Crystal & Symmetry & Functional & Result \\
\hline
FeBrCl & Pmm2, orthorhombic & r2SCAN+rVV10 & maximum atomic magnetic moment μ_max 3.34 μB; volume magnetization μ0M 0.00 T; energy gain of the FM state over the most stable alternative spin configuration -31 meV per magnetic atom \\
antiperovskite Sc3SnC & - & r2SCAN, from the optical spectrum & intraband plasma frequency 3.01 eV \\